First-principles data

Task: estimate the PET-MAD-S 1.6 (machine-learned potential) result for orthorhombic WUC2 (Pnma, orthorhombic).
Answer: cell volume 198.2 Å³ and number of atoms in the cell 16

Task: estimate the r2SCAN+rVV10 result for C15 Laves phase BaPd2 (Fd-3m).
Answer: cell volume (Z = 8) 504.2 Å³ and volume per atom 21.01 Å³

Task: estimate the r2SCAN result for hexagonal Fe2CsO3F (P6_322, hexagonal).
Answer: cell volume (14 atoms) 266.7 Å³

Task: estimate the HSE06+D3 result for tetragonal BeCu2GeSe4 (I-4, tetragonal).
Answer: cell volume 312.5 Å³ and number of atoms in the cell 16

Q: What does r2SCAN+D3(BJ) give for triclinic C6H10INO2 (P-1, triclinic)?
A: The cell volume is 397.5 Å³ and the number of atoms in the cell is 40.

Task: estimate the PBEsol result for hexagonal FeRhTa (P6_3/mmc, hexagonal).
Answer: cell volume (Z = 2) 81.08 Å³

Task: estimate the PBE result for rhombohedral FeRuSc2O6 (R3, rhombohedral).
Answer: cell volume (hexagonal axes, 30 atoms) 335.6 Å³

Q: What does r2SCAN give for TlFeVS3 (P21/m)?
A: The cell volume is 251.9 Å³, the number of atoms in the cell is 12 and the volume per atom is 20.99 Å³.

Q: What does r2SCAN give for monoclinic Sc2OS2 (C2/m, monoclinic)?
A: The cell volume is 368.6 Å³ and the number of atoms in the cell is 20.

Q: What does r2SCAN+rVV10 give for barite (BaSO4)?
A: The cell volume is 341.0 Å³ and the number of formula units Z is 4.

Q: What does PET-OMAD-S+D3(BJ) (machine-learned potential) give for monoclinic MoSSe (Cm, monoclinic)?
A: The cell volume is 419.9 Å³ and the number of formula units Z is 8.

Task: estimate the PBE result for HfVW2Si4 (Pmm2).
Answer: cell volume (8 atoms) 122.3 Å³